First-principles data

Al$_{5}$NP$_{4}$ (space group I$\bar{4}$, #82), neutral vacancy on the P sublattice, 30-atom cell, chemical potentials of the pure elements; SevenNet-0+D3(BJ) (machine-learned potential); ΔE$_{f}$: 3.36 eV
ordered Ga$_{0.4}$Al$_{0.6}$N (space group C2/m, #12), neutral O in an interstitial position, 40-atom cell, chemical potentials of the pure elements; DFT (PBEsol); ΔE$_{f}$: 1.44 eV
CaRuIrSi2 (space group I-4m2), neutral Ca vacancy, 25-atom cell, from the pure elements; DFT (PBEsol); ΔE$_{f}$: 3.83 eV
ordered In$_{0.375}$Ga$_{0.625}$N (space group Cm, #8), neutral vacancy on the Ga sublattice (site 3 of 3), 32-atom cell, chemical potentials of the pure elements; MACE-MPA-0 (machine-learned potential); ΔE$_{f}$: 6.06 eV
Mo$_{2}$Re$_{2}$S$_{7}$Se (space group Pm, #6), neutral Se self-interstitial, 24-atom cell, chemical potentials of the pure elements; BEEF-vdW (remark: doubtful: it includes the strain energy of another functional's geometry); ΔE$_{f}$: 3.49 eV
GeSb$_{2}$Te$_{4}$ (GST124) (space group R$\bar{3}$m, #166), neutral Ge-on-Sb antisite defect, 28-atom cell, chemical potentials of the pure elements; DFT (r2SCAN); ΔE$_{f}$: 0.00 eV
Hf$_{4}$S$_{3}$Se$_{4}$Te (space group Pm, #6), neutral Se-on-S antisite defect (site 3 of 3), 24-atom cell, chemical potentials of the pure elements; r²SCAN+D3(BJ); ΔE$_{f}$: 0.54 eV
ThCr2Si2-type BaRu$_{2}$As$_{2}$, neutral vacancy on the As sublattice, As-rich conditions; DFT (r2SCAN); ΔE$_{f}$: 4.61 eV
AlNbCN (space group P3m1, #156), neutral vacancy on the Nb sublattice (next to 4 C), 36-atom cell, chemical potentials of the pure elements; DFT (r2SCAN); ΔE$_{f}$: 6.17 eV
Li2BF5 (space group I41/amd), neutral F vacancy (4-fold site), 32-atom cell, from the pure elements; DFT (LDA) (remark: doubtful: it includes the strain energy of another functional's geometry); ΔE$_{f}$: 7.20 eV
Hf6NiGa2 (space group P-62m), neutral Hf vacancy, site 3g at 0.75 0 0.5, Hf-rich; DFT (r2SCAN) (remark: ends as Ni on Hf's site beside a vacancy of Ni); ΔE$_{f}$: 2.86 eV
MgFe(CO$_{3}$)$_{2}$ (space group R$\bar{3}$, #148), neutral vacancy on the Fe sublattice, Fe-rich conditions; r²SCAN+U; ΔE$_{f}$: 3.73 eV
BaNb$_{8}$O$_{14}$ (space group Pbam, #55), neutral vacancy on the Ba sublattice, Ba-rich conditions; DFT (r2SCAN); ΔE$_{f}$: 5.45 eV
AgFeMo$_{2}$O$_{8}$ (space group C2/c, #15), neutral vacancy on the O sublattice, O-rich conditions; r²SCAN+rVV10; ΔE$_{f}$: 3.14 eV
In$_{3}$Ga$_{4}$AlAs$_{8}$ (space group Amm2, #38), neutral H in an interstitial position, 32-atom cell, chemical potentials of the pure elements; DFT (r2SCAN) (remark: doubtful); ΔE$_{f}$: 1.70 eV
CaTi$_{4}$(PO$_{4}$)$_{6}$ (calcium titanium phosphate) (space group R$\bar{3}$, #148), neutral vacancy on the P sublattice, P-rich conditions; DFT (r2SCAN); ΔE$_{f}$: 12.16 eV